Computed values

| Formula | Symmetry | Functional | Result | experimental value |
|---|---|---|---|---|
| A15 Nb3Au | - | DFT (r2SCAN) | convex hull distance ΔE_hull 5 meV per atom; cohesive energy 5.81 eV/atom; electronic DOS g(E_F) 1.39 per eV per atom; band-structure Sommerfeld coefficient γ_band 13.08 mJ/(mol K²); calculated density 11.12 g cm⁻³; formation energy per atom including spin-orbit coupling -0.162 eV/atom | Sommerfeld coefficient 22.84 mJ/(mol K²) (A15) |
| Sc2NiIr3 | R-3m | DFT (r2SCAN) | convex hull distance ΔE_hull 8 meV per atom; cohesive energy 6.47 eV/atom; electronic DOS g(E_F) 0.74 per eV per atom; band-structure Sommerfeld coefficient γ_band 10.50 mJ/(mol K²); calculated density 12.77 g cm⁻³; formation energy per atom including spin-orbit coupling -0.801 eV/atom | - |
| Ca4Mg2Zn3 | C2/m | DFT (r2SCAN) | convex hull distance ΔE_hull 102 meV per atom; cohesive energy 1.91 eV/atom; electronic DOS g(E_F) 0.70 per eV per atom; band-structure Sommerfeld coefficient γ_band 14.85 mJ/(mol K²); calculated density 2.76 g cm⁻³ | - |
| Sr2SeBr2F | Ibam | r2SCAN+rVV10 | convex hull distance ΔE_hull 70 meV per atom; cohesive energy 4.39 eV/atom; electronic DOS g(E_F) 0.17 per eV per atom; band-structure Sommerfeld coefficient γ_band 2.46 mJ/(mol K²); calculated density 4.51 g cm⁻³ | - |
| LaCu4Si3 | P4/mmm | DFT (r2SCAN) | convex hull distance ΔE_hull 69 meV per atom; cohesive energy 4.55 eV/atom; electronic DOS g(E_F) 0.35 per eV per atom; band-structure Sommerfeld coefficient γ_band 6.56 mJ/(mol K²); calculated density 6.28 g cm⁻³ | - |
| La3Cu4Ge4 | Immm | DFT (r2SCAN) | convex hull distance ΔE_hull 49 meV per atom; cohesive energy 4.53 eV/atom; electronic DOS g(E_F) 0.27 per eV per atom; band-structure Sommerfeld coefficient γ_band 7.0 mJ/(mol K²); calculated density 7.32 g cm⁻³ | - |
| Gd3Ni6Al2 | Im-3m | DFT (r2SCAN) | convex hull distance ΔE_hull 0.0 meV per atom; cohesive energy 4.77 eV/atom; electronic DOS g(E_F) 0.38 per eV per atom; band-structure Sommerfeld coefficient γ_band 9.7 mJ/(mol K²); calculated density 8.23 g cm⁻³ | - |
| LaNiP | P63/mmc | DFT (r2SCAN) | convex hull distance ΔE_hull 11 meV per atom; cohesive energy 5.26 eV/atom; electronic DOS g(E_F) 0.50 per eV per atom; band-structure Sommerfeld coefficient γ_band 3.54 mJ/(mol K²); calculated density 6.60 g cm⁻³ | - |
| La2MgIr2 | P4/mbm | DFT (r2SCAN) | convex hull distance ΔE_hull 98 meV per atom; cohesive energy 5.38 eV/atom; electronic DOS g(E_F) 0.16 per eV per atom; band-structure Sommerfeld coefficient γ_band 1.90 mJ/(mol K²); calculated density 9.66 g cm⁻³; formation energy per atom including spin-orbit coupling -0.574 eV/atom | - |
| Th2Rh5Ge2 | P4/mmm | DFT (r2SCAN) | convex hull distance ΔE_hull 0.0 meV per atom; cohesive energy 6.13 eV/atom; electronic DOS g(E_F) 0.32 per eV per atom; band-structure Sommerfeld coefficient γ_band 6.84 mJ/(mol K²); calculated density 11.62 g cm⁻³; formation energy per atom including spin-orbit coupling -0.929 eV/atom | - |
| AsP | P-3m1 | r2SCAN+rVV10 | convex hull distance ΔE_hull 70 meV per atom; cohesive energy 3.23 eV/atom; electronic DOS g(E_F) 0.06 per eV per atom; band-structure Sommerfeld coefficient γ_band 0.28 mJ/(mol K²); calculated density 3.73 g cm⁻³ | - |
| Sc4Ru2PdCu | R-3m | DFT (r2SCAN) | convex hull distance ΔE_hull 27 meV per atom; cohesive energy 5.23 eV/atom; electronic DOS g(E_F) 0.44 per eV per atom; band-structure Sommerfeld coefficient γ_band 8.40 mJ/(mol K²); calculated density 6.86 g cm⁻³ | - |
| Ti4RuS8 | C2/m | DFT (r2SCAN) | convex hull distance ΔE_hull 0.0 meV per atom; cohesive energy 5.17 eV/atom; electronic DOS g(E_F) 0.41 per eV per atom; band-structure Sommerfeld coefficient γ_band 12.6 mJ/(mol K²); calculated density 3.99 g cm⁻³ | - |
| V3Mo3B4 | Amm2 | DFT (r2SCAN) | convex hull distance ΔE_hull 0.0 meV per atom; cohesive energy 6.24 eV/atom; electronic DOS g(E_F) 0.47 per eV per atom; band-structure Sommerfeld coefficient γ_band 11.1 mJ/(mol K²); calculated density 7.62 g cm⁻³ | - |
| MgSc2TaN4 | P2/m | DFT (r2SCAN) | convex hull distance ΔE_hull 27 meV per atom; cohesive energy 6.37 eV/atom; electronic DOS g(E_F) 0.15 per eV per atom; band-structure Sommerfeld coefficient γ_band 2.80 mJ/(mol K²); calculated density 6.76 g cm⁻³; formation energy per atom including spin-orbit coupling -1.757 eV/atom | - |
| ZrNb2Mo | P4/mmm | DFT (r2SCAN) | convex hull distance ΔE_hull 77 meV per atom; cohesive energy 6.04 eV/atom; electronic DOS g(E_F) 1.14 per eV per atom; band-structure Sommerfeld coefficient γ_band 10.80 mJ/(mol K²); calculated density 8.36 g cm⁻³ | - |
| LaMg2CuAu4 | R-3m | DFT (r2SCAN) | convex hull distance ΔE_hull 97 meV per atom; cohesive energy 3.68 eV/atom; electronic DOS g(E_F) 0.42 per eV per atom; band-structure Sommerfeld coefficient γ_band 7.84 mJ/(mol K²); calculated density 10.9 g cm⁻³; formation energy per atom including spin-orbit coupling -0.576 eV/atom | - |
| Ce6PuCoSn2 | Fm-3m | DFT (r2SCAN) | convex hull distance ΔE_hull 5 meV per atom; cohesive energy 4.34 eV/atom; electronic DOS g(E_F) 0.57 per eV per atom; band-structure Sommerfeld coefficient γ_band 13.5 mJ/(mol K²); calculated density 8.74 g cm⁻³; formation energy per atom including spin-orbit coupling -0.503 eV/atom | - |
| In2Bi3 | P1 | r2SCAN+rVV10 | convex hull distance ΔE_hull 114 meV per atom; cohesive energy 2.50 eV/atom; electronic DOS g(E_F) 0.48 per eV per atom; band-structure Sommerfeld coefficient γ_band 5.65 mJ/(mol K²); calculated density 9.04 g cm⁻³; formation energy per atom including spin-orbit coupling 0.058 eV/atom | - |
| Ta2Ru5B2P | P4/mbm | DFT (r2SCAN) | convex hull distance ΔE_hull 0.0 meV per atom; cohesive energy 6.93 eV/atom; electronic DOS g(E_F) 0.23 per eV per atom; band-structure Sommerfeld coefficient γ_band 5.3 mJ/(mol K²); calculated density 12.35 g cm⁻³; formation energy per atom including spin-orbit coupling -0.616 eV/atom | - |
| Sc4NiRh2Ag | R-3m | DFT (r2SCAN) | convex hull distance ΔE_hull 35 meV per atom; cohesive energy 5.00 eV/atom; electronic DOS g(E_F) 0.58 per eV per atom; band-structure Sommerfeld coefficient γ_band 10.96 mJ/(mol K²); calculated density 6.69 g cm⁻³ | - |
| FeNb2S4 | P-3m1 | r2SCAN+rVV10 | convex hull distance ΔE_hull 80 meV per atom; cohesive energy 5.48 eV/atom; electronic DOS g(E_F) 0.32 per eV per atom; band-structure Sommerfeld coefficient γ_band 5.18 mJ/(mol K²); calculated density 5.21 g cm⁻³ | - |
| LaSc2O4 | Fd-3m | DFT (r2SCAN) | convex hull distance ΔE_hull 140 meV per atom; cohesive energy 6.86 eV/atom; electronic DOS g(E_F) 0.42 per eV per atom; band-structure Sommerfeld coefficient γ_band 7.00 mJ/(mol K²); calculated density 4.86 g cm⁻³ | - |
| ytterbium (Yb) | Im-3m | DFT (r2SCAN) | convex hull distance ΔE_hull 0.0 meV per atom; cohesive energy 2.05 eV/atom; electronic DOS g(E_F) 0.96 per eV per atom; band-structure Sommerfeld coefficient γ_band 2.25 mJ/(mol K²); calculated density 8.52 g cm⁻³; formation energy per atom including spin-orbit coupling -0.033 eV/atom | Yb (Fm-3m): cohesive energy 152.1 kJ/mol, Sommerfeld coefficient 2.9 mJ/(mol K²); Yb (fcc, Fm-3m): density 6.96 g/cm³ |
| Ti5Ta2Mo5 | C2/m | DFT (r2SCAN) | convex hull distance ΔE_hull 78 meV per atom; cohesive energy 5.68 eV/atom; electronic DOS g(E_F) 1.24 per eV per atom; band-structure Sommerfeld coefficient γ_band 35.2 mJ/(mol K²); calculated density 9.14 g cm⁻³; formation energy per atom including spin-orbit coupling -0.058 eV/atom | - |
| Y2RhPd | Fm-3m | DFT (r2SCAN) | convex hull distance ΔE_hull 17 meV per atom; cohesive energy 5.33 eV/atom; electronic DOS g(E_F) 0.51 per eV per atom; band-structure Sommerfeld coefficient γ_band 4.80 mJ/(mol K²); calculated density 7.78 g cm⁻³ | - |
| RuIrO4 | Cmmm | DFT (r2SCAN) | convex hull distance ΔE_hull 0.0 meV per atom; cohesive energy 5.21 eV/atom; electronic DOS g(E_F) 0.35 per eV per atom; band-structure Sommerfeld coefficient γ_band 4.86 mJ/(mol K²); calculated density 9.39 g cm⁻³; formation energy per atom including spin-orbit coupling -1.098 eV/atom | - |
| MgSc4S5 | I4/m | DFT (r2SCAN) | convex hull distance ΔE_hull 49 meV per atom; cohesive energy 5.24 eV/atom; electronic DOS g(E_F) 0.45 per eV per atom; band-structure Sommerfeld coefficient γ_band 10.6 mJ/(mol K²); calculated density 3.42 g cm⁻³ | - |
| InCr2Se4 | Fd-3m | DFT (r2SCAN) | convex hull distance ΔE_hull 12 meV per atom; cohesive energy 3.56 eV/atom; electronic DOS g(E_F) 0.31 per eV per atom; band-structure Sommerfeld coefficient γ_band 5.18 mJ/(mol K²); calculated density 5.45 g cm⁻³ | - |
| VPd12Bi3 | P4/mmm | DFT (r2SCAN) | convex hull distance ΔE_hull 21 meV per atom; cohesive energy 4.02 eV/atom; electronic DOS g(E_F) 0.52 per eV per atom; band-structure Sommerfeld coefficient γ_band 19.7 mJ/(mol K²); calculated density 12.22 g cm⁻³; formation energy per atom including spin-orbit coupling -0.187 eV/atom | - |
| BaMn4Sb12 | Im-3 | r2SCAN+rVV10 | convex hull distance ΔE_hull 55 meV per atom; cohesive energy 3.14 eV/atom; electronic DOS g(E_F) 0.49 per eV per atom; band-structure Sommerfeld coefficient γ_band 19.5 mJ/(mol K²); calculated density 6.84 g cm⁻³; formation energy per atom including spin-orbit coupling -0.224 eV/atom | - |
| Y2CuZn2 | C2/m | DFT (r2SCAN) | convex hull distance ΔE_hull 28 meV per atom; cohesive energy 3.36 eV/atom; electronic DOS g(E_F) 0.71 per eV per atom; band-structure Sommerfeld coefficient γ_band 8.35 mJ/(mol K²); calculated density 6.02 g cm⁻³ | - |